First-principles data

| crystal | symmetry | theory | computed Eg [eV] |
|---|---|---|---|
| MnF3 (manganese(III) fluoride) | C2/m | r²SCAN+U | 0.71 |